Hg in 400 nm of Ga19In17N36, doped to 1e17 cm⁻³ by VASP (PBE+U) => defect level position above Ev 0.7167 eV
SiPH6F, nanosheet by GGA-PBEsol (remark: doubtful) => hole effective mass mh* harmonically averaged over directions 4.967 m₀
tetragonal CsRb2Br3 (space group I4/mmm, tetragonal) by r²SCAN+rVV10 => volume per atom 42.7 Å³/atom
rhombohedral silver tin diselenide (space group R-3m, rhombohedral), indium substitutional on tin, 1 in every 7 substituted by GGA-PBEsol => substitution energy -0.14 eV
Sr3SbAs (space group R-3) by r²SCAN => formation energy from the elements -1.25 eV atom⁻¹
alpha-ThNi2P2 by r²SCAN => magnetic moment 0.00 Bohr magnetons per atom
trigonal Hf2ZrC2N (space group P3m1, trigonal) by r²SCAN => volume per atom 12.4 Å³/atom
tetragonal ordered In0.25Al0.75P (space group P-4m2, tetragonal) by LDA => volume per atom 21.1 Å³/atom
tetragonal BaTh2Sb4Te2 (space group I4/mmm, tetragonal) by r²SCAN+rVV10 => hyperbolic bandwidth 1.02 eV, CIELAB chroma 0.00, lightness L* 71, a* value 0.00, CIELAB b* 0.00, lowest plasma energy ħω_p over all polarisations 0.80 eV
LuAsO4 (space group I41/amd) by GGA-PBEsol => Voigt–Reuss–Hill shear modulus 64.15 GPa, Hill-averaged Young's modulus 168.0 GPa, elastic constant C11 258.0 GPa, elastic constant C12 46.59 GPa, elastic constant C13 100.5 GPa
orthorhombic indium(I) bromide (space group Cmcm, orthorhombic) by GGA-PBEsol (remark: without LO-TO splitting) => maximum zone-center phonon frequency (no LO-TO splitting) 98 cm-1
tetragonal SrSn3Te4 (space group P4/mmm, tetragonal) by HSE06 => theoretical direct band gap 0.53 eV
cubic manganese orthosilicate (space group Fd-3m, cubic), double counting: following, kelvin: 600 by PBEsol+DMFT at 600 K => spectral weight on magnetic ions normalised to the total at the poorer edge of the DMFT energy gap, assigned 0 if there is no gap or a broad band sets it 0.0 %, mean persistent Mn moment (DMFT) 4.8 μB
LaHgAsO (space group P4/nmm) by GGA-PBE => volumetric mass density 8.44 g/cm³, energy above the lowest-energy combination of other phases 48 meV per atom, cohesive energy 4.26 eV atom⁻¹
MgCu2-type BaRh2 by GGA-PBEsol => volume per atom 19.5 Å³/atom
rhombohedral LiLuS2 (space group R-3m, rhombohedral) by r²SCAN => volume per atom 19.5 Å³/atom
rhombohedral lithium ferrite (space group R3m, rhombohedral) by HSE06 => formation energy from the elements -1.81 eV atom⁻¹
rhombohedral LiMnOS (space group R3m, rhombohedral), under 8 GPa pressure by r²SCAN => theoretical band gap 0.00 eV
monoclinic SrP3 (space group C2/m, monoclinic) by HSE06 => magnetic moment 0.00 Bohr magnetons per atom
L12 ZnPt3 by GGA-PBEsol => speed of sound (longitudinal, polycrystalline) 4.390 km/s, transverse elastic wave velocity in the polycrystal 2.110 km/s, Debye temperature from elastic constants 289.4 K
monoclinic K2CS3 (space group C2/m, monoclinic) by r²SCAN => formation energy from the elements -0.68 eV atom⁻¹
orthorhombic NbNBr2 (space group Imm2, orthorhombic) by r²SCAN+rVV10 => volume per atom 24.1 Å³/atom
monoclinic ordered AgTe0.25S1.75 (space group Pm, monoclinic) by r²SCAN, from the optical spectrum => intraband plasma frequency 3.96 eV
orthorhombic Li2CaI4 (space group Pmn21, orthorhombic) by r²SCAN+rVV10 => volumetric mass density 3.73 g/cm³, energy above the lowest-energy combination of other phases 41 meV per atom, cohesive energy 3.14 eV atom⁻¹